Calculated properties

rVV10 predicts that C₄H₈N₂O₂Se in P1̄ has a computed bandgap energy of 2.2 eV. DFT (PBEsol) gives ZrHf₂Ru₃ in P4/mmm (in the ZrTi₂Ru₃ lattice) an out-of-plane (c-axis) ρλ product of 16.19 10⁻¹⁶ Ω m². In the lab, unstrained CoPt3 (Cu3Au type, Pm-3m) shows an ordered moment of 1.64 μB (for Co, atomically ordered). r2SCAN+rVV10 gives CoPt₃ in Pm3̄m ((001) in-plane biaxial strain of -1.5%) a DOS near EF (about ±0.2 eV) of 0.799 states/eV per atom, a mean Fermi velocity ⟨vF⟩ of 4.202 10⁵ m/s, a spin polarization P close to the Fermi level of -11.82 % and a max. atomic spin moment ms of 2.256 μ_B. r2SCAN+U shifted to the HSE06 gap predicts that Mg2MnTaO6 in P21/m has an index of refraction at 589 nm for light polarized 7° from the c-axis of 2.10, a refractive index at 589 nm nearly normal to the bc plane of 2.18 and an index of refraction along b at a wavelength of 589 nm of 2.23. r2SCAN+rVV10 predicts that Cs₂NaYSb₂ in Ibam has an rms displacement u_rms of Y along [100] at T = 298 K of 0.117 Å, a b-axis RMS displacement of Y at 298 K of 0.133 Å, an rms vibrational amplitude of yttrium in the c direction at 298 K of 0.108 Å, an rms displacement u_rms of Sb along [100] at T = 298 K of 0.130 Å, a b-axis RMS displacement of Sb at 298 K of 0.141 Å and an rms vibrational amplitude of antimony in the c direction at 298 K of 0.125 Å. DFT (r2SCAN) gives Hf2ZrPdCu2Al3 in Amm2 a stiffness matrix element C11 of 214 GPa, a stiffness matrix element C12 of 109 GPa, a stiffness matrix element C13 of 110 GPa, a stiffness matrix element C22 of 233 GPa, a stiffness matrix element C23 of 85.8 GPa and a stiffness matrix element C33 of 235 GPa. DFT (r2SCAN) gives NaAl₅Ti₂O₁₂ in Pbam a formation energy from the elements of -3.2 eV/atom. As measured, LaRhO3 (Pnma) has a thermal conductivity of 1.5 W/(m K) (GdFeO3 type, polycrystal, 300 K). Boltzmann equation in r2SCAN gives orthorhombic LaRhO₃ an off-diagonal fraction κOD/κL at 300 K (BTE, r2SCAN) of 6.01 %, a κL,max/κL,min at 300 K (r2SCAN, BTE) of 1.08, a smallest eigenvalue of the κL tensor at 300 K (r2SCAN-BTE) of 5.89 W/mK, a mean fractional phonon linewidth at T = 300 K from r²SCAN Boltzmann transport calculations of 2.15 % and a mean phonon thermal conductivity at 300 K calculated with the r2SCAN functional of 6.14 W/mK. r2SCAN+rVV10 gives the RuO₂ (100)/ZrC (100) interface a work of separation of 1.70 J/m2, a shortest distance across the interface of 1.44 Å and a Φ(RuO₂) − Φ(ZrC) of 1.78 eV. DFT (r2SCAN) predicts that a neutral zinc monovacancy (V_Zn) in wurtsalt ZnZrN₂ (under zinc-rich conditions) has a formation energy of 3.7 eV. HSE06 + SOC gives electrons in Rb₃MgH₅ in I4/mcm a Seebeck coefficient at 600 K and a carrier concentration of 1e+18 cm⁻³ of -666 μV/K, a Seebeck coefficient at 600 K and a carrier concentration of 1e+19 cm⁻³ of -468 μV/K, a Seebeck coefficient at 600 K and a carrier concentration of 1e+20 cm⁻³ of -274 μV/K and a Seebeck coefficient at 600 K and a carrier concentration of 1e+21 cm⁻³ of -104 μV/K. DFT (LDA) gives GeBiTe₃ in P3̄1m a stiffness matrix element C44 of 15.34 GPa and a νH of 0.274. r2SCAN+U+rVV10 gives Na₂Mn₃I₂Cl₆ in R3̄m an energy above hull (E_hull) of 54 meV atom⁻¹, a calculated density of 3.25 g/cm3 and a ΔHf (incl. SOC) of -1.536 eV/atom. DFT (r2SCAN) predicts that GdCo₃B₂ in P6/mmm has a Raman shift of the strongest line of 556 cm^-1. PET-OMat-S (machine-learned potential) gives WPt₇ in Fm3̄m (remark: without LO-TO splitting) a highest-frequency Γ mode without LO–TO splitting of 184 cm^-1. DFT (r2SCAN) gives ScZr2Ti2 in P4/mbm an atomic volume of 21 Å³ per atom. DFT (r2SCAN) predicts that SmCrO4 in I41/amd (remark: 4f levels left out) has a computed bandgap energy of 0.0 eV. DFT (r2SCAN) gives LaIr2Si2N in I4/mmm a formation energy from the elements of -1.3 eV/atom. DFT (LDA) predicts that NiAs-type SnCu has a DOS near EF (about ±0.2 eV) of 0.318 states/eV per atom and a mean Fermi velocity ⟨vF⟩ of 11.81 10⁵ m/s. r2SCAN with HSE06 band edges gives Cl on O's site in LiHo3Ge2O8F2 in C2/c (site 8f at 0.16 0.43 0.37, in the growth that favours it most) an energy of defect formation with the Fermi level at the gap centre of 1.70 eV. DFT (r2SCAN) predicts that Ni₈AlGe₂ in Immm has a reflectance at 450 nm of 48 %, a reflectance at 550 nm of 61 %, a reflectance at 633 nm of 66 % and a reflectance at 650 nm of 67 %. DFT (r2SCAN) gives RbTh₂(PO₄)₃ in C2/c a bandgap pressure coefficient αP of 43.1 meV/GPa, a computed change in band gap per unit volumetric strain of -4.07 eV, a computed V(∂Eg^dir/∂V) of -4.22 eV and a bulk modulus of 94.5 GPa. PET-OMAD-S (machine-learned potential) predicts that KNaTeCl₆ in P312 has a formation energy from the elements of -1.2 eV/atom. r2SCAN+rVV10 gives hexagonal BaZrSe₃ in P6₃/mmc an atomic volume of 28 Å³ per atom.